Compound	Symmetry	Theory	Result
NiLaB3O7	Cmme, no. 67	r²SCAN+U	B–O nearest-neighbor distance 1.40 Å; Ni–O nearest-neighbor distance 1.98 Å; La–O nearest-neighbor distance 2.51 Å
Be2Si2As3P	C2, no. 5	r²SCAN	Be–P nearest-neighbor distance 2.18 Å; Be–As nearest-neighbor distance 2.25 Å; Si–P nearest-neighbor distance 2.27 Å
BeTe	R-3m	r²SCAN+rVV10	Be–Te nearest-neighbor distance 2.45 Å
In3Pd4CaBa2	P-4m2, no. 115	r²SCAN	Pd–In nearest-neighbor distance 2.70 Å; Ca–Pd nearest-neighbor distance 2.87 Å; Ba–Pd nearest-neighbor distance 3.51 Å
Sn2Ag4Te5	R-3m, no. 166	r²SCAN+rVV10	Ag–Te nearest-neighbor distance 2.70 Å; Sn–Te nearest-neighbor distance 3.12 Å
TcKCsO4	P2_1/m, no. 11	r²SCAN	Tc–O nearest-neighbor distance 1.76 Å; K–O nearest-neighbor distance 2.69 Å; Cs–O nearest-neighbor distance 3.04 Å
C14H14Cu2I2N4	C2/c, no. 15	r²SCAN+rVV10	C–H nearest-neighbor distance 1.08 Å; C–N nearest-neighbor distance 1.28 Å; nearest-neighbour C–C distance 1.38 Å; Cu–N nearest-neighbor distance 2.03 Å; Cu–I nearest-neighbor distance 2.59 Å
AlCoV	Cmcm, no. 63	r²SCAN	Co–Al nearest-neighbor distance 2.46 Å; nearest-neighbour V–V distance 2.47 Å